First-principles data

formula & symmetry & system & method & remark & result \\
\hline
FeRuIr4 & Pmmm & - & r2SCAN & - & Fe-site μ$_{spin}$ magnitude (incl. SOC) 3.04 Bohr magnetons; total spin magnetic moment with spin-orbit coupling 2.77 μB per formula unit \\
Ba2AuN & R-3m & - & HSE06 & - & computed minimum direct energy gap 1.171 eV \\
BaHgS$_{2}$ & Pmc2$_{1}$ & - & r2SCAN+D3 & - & computed band gap E$_{g}$ 1.5 eV \\
ordered Mg$_{0.5}$Cd$_{0.25}$Zn$_{0.25}$Se & I$\bar{4}$2m & Zn vacancy ($\mathrm{V_{Zn}}$) & HSE06 & further charges may be stable & E(2+/0) - E$_{VBM}$ 0.65 eV; E$_{CBM}$ - E(2+/0) 2.06 eV; E(0/−) - E$_{VBM}$ 1.17 eV; E$_{CBM}$ - E(0/−) 1.55 eV; E(−/2−) - E$_{VBM}$ 1.21 eV; E$_{CBM}$ - E(−/2−) 1.50 eV \\
CaMnMo2O8 & I-4m2 & - & HSE06 & - & computed band gap E$_{g}$ 4.6 eV \\
ScTiSbO6 & P-31c & Mg on Sc's site & r2SCAN with HSE06 band edges & - & FWHM at 300 K of the luminescence from electron capture by a centre of charge 0 0.71 eV \\
KIrIO6 & P312 & - & HSE06 & - & computed lowest direct bandgap 1.65 eV \\
Na2Tl2MnO6 & C2/m & - & r2SCAN with spin–orbit coupling & - & magnetic anisotropy energy density 0.11 MJ/m³; E$_{MAE}$ 0.098 meV per magnetic atom \\